r2SCAN meta-GGA run on Sn16Be15MgP32 (space group P-4) finished: unit cell volume (Z = 1) = 1293 Å³
r²SCAN+D3(BJ) run on chalcopyrite InAgS2 (space group I-42d) finished: cell volume V (Z = 4) = 387.6 Å³
HSEsol run on WAl12Sr7O24Se2 (space group Cm) finished: volume of the conventional unit cell = 1564 Å³, number of formula units Z = 2, volume per atom = 17.00 Å³
B3LYP run on thortveitite-type Mn2P2O7 finished: unit cell volume (22 atoms) = 259.6 Å³
r²SCANh run on AuLi4Cl5 (space group P-1) finished: cell volume V = 379.2 Å³, number of atoms in the cell = 20
LAK run on Re3Si (space group Pm-3n) finished: unit cell volume (Z = 2) = 115.1 Å³
DFT (PBEsol) run on CuAu2Sb (space group Pmmm) finished: unit cell volume = 78.88 Å³, number of atoms in the cell = 4, volume per atom = 19.72 Å³
r²SCAN+rVV10 run on Y2SnSe4 (space group Pmm2) finished: cell volume = 201.5 Å³, number of atoms in the cell = 7
r²SCAN+D3(BJ) run on C4H8N10O8 (space group P-1) finished: unit-cell volume = 283.8 Å³, number of formula units Z = 1
r2SCAN meta-GGA run on PbB2HfSe6 (space group R-3) finished: unit cell volume (hexagonal axes, Z = 3) = 758.7 Å³, volume per atom = 25.29 Å³
r2SCAN meta-GGA run on WCrSi4 (space group P6422) finished: unit cell volume = 226.4 Å³, number of formula units Z = 3, volume per atom = 12.58 Å³
DFT (PBEsol) run on Sc6Sn2C (space group Fm-3m) finished: unit cell volume (36 atoms) = 718.1 Å³
DFT (PBEsol) run on Ca2YFe3O8 (space group P4/mmm) (remark: doubtful) finished: cell volume V (14 atoms) = 155.6 Å³
DFT (PBEsol) run on AlSnInSc (space group P-1) finished: volume of the conventional unit cell (Z = 1) = 83.43 Å³
r2SCAN meta-GGA run on BaW2O6 (space group C2/m) finished: unit cell volume = 272.6 Å³, number of atoms in the cell = 18
rev-vdW-DF2 run on RaAlInBr6 (space group R3) finished: volume of the conventional unit cell (hexagonal axes) = 1025 Å³, number of atoms in the cell = 27
r²SCAN+U run on SrAcFeTaO6 (space group P-1) finished: volume of the unit cell (40 atoms) = 533.2 Å³
r2SCAN meta-GGA run on CaRhGeH (space group P-6m2) finished: unit cell volume (Z = 1) = 60.64 Å³
r²SCAN+SOC run on In4N3As (space group P3m1) finished: unit-cell volume (Z = 1) = 145.9 Å³
DFT (PBE) run on Sn2ZnTe3 (space group P-3m1) finished: unit cell volume = 178.4 Å³, number of atoms in the cell = 6
DFT (PBEsol) run on VCo2Si2 (space group I4/mmm) finished: unit-cell volume = 120.4 Å³, number of atoms in the cell = 10, volume per atom = 12.04 Å³
SOGGA run on Au3BaGe (space group P4/nmm) finished: cell volume V = 221.6 Å³, number of formula units Z = 2, volume per atom = 22.16 Å³
vdW-DF-C09 run on Zr2S3Te (space group P3m1) finished: unit cell volume = 143.2 Å³, number of formula units Z = 1
DFT (PBEsol) run on 4H-Ge (space group P63/mmc) finished: unit cell volume (8 atoms) = 183.8 Å³